Simulation summary

hexagonal InLu3N2 (P63/mmc)
functional: r2SCAN+rVV10
volume of the unit cell: 204.1 Å³
number of atoms in the cell: 12
volume per atom: 17.01 Å³

trigonal Mg2N2Zn (P-3m1)
functional: PBE
unit cell volume (Z = 1): 58.04 Å³

tetragonal Ba3Fe2O5P2Sc2 (I4/mmm)
functional: r2SCAN
conventional cell volume: 476.3 Å³
number of formula units Z: 2

trigonal HfN4Nb2Ta (P3m1)
functional: HSE12+SOC
unit cell volume (Z = 1): 85.28 Å³

trigonal CaO6PPd (P312)
functional: BLYP
unit cell volume (Z = 1): 109.1 Å³
volume per atom: 12.12 Å³

rhombohedral Mg2S5Sn3 (R-3m)
functional: rev-vdW-DF2
volume of the conventional unit cell (hexagonal axes, 30 atoms): 680.8 Å³
volume per atom: 22.69 Å³

BaNiO3-type BaSe3Zr
functional: PBE
unit-cell volume (Z = 2): 289.5 Å³
volume per atom: 28.95 Å³

orthorhombic PtTh (Cmcm)
functional: r2SCAN+rVV10
cell volume V (8 atoms): 194.9 Å³

trigonal AsO72Ta15Zn32 (P3)
functional: r2SCAN
unit-cell volume: 1304 Å³
number of formula units Z: 1

hexagonal CoW (P-6m2)
functional: EAM (force field)
unit cell volume (2 atoms): 28.75 Å³

cubic AgLiMg2 (Fm-3m)
functional: BEEF-vdW
unit cell volume (16 atoms): 303.0 Å³

rhombohedral NiSi2V2Zr (R-3m)
functional: PBEsol
cell volume V (hexagonal axes, 18 atoms): 292.5 Å³

monoclinic ordered CdSnP0.5Sb1.5 (C2)
functional: PET-OMAD-S (machine-learned potential)
unit-cell volume (16 atoms): 505.0 Å³

MgCu2-type HfMo2
functional: WC
volume of the conventional unit cell: 424.9 Å³
number of atoms in the cell: 24

MnPO4 (C2/c)
functional: r2SCAN+U
unit cell volume (Z = 4): 264.5 Å³

triclinic La4O12Ti3 (P-1)
functional: r2SCAN
unit cell volume (38 atoms): 547.6 Å³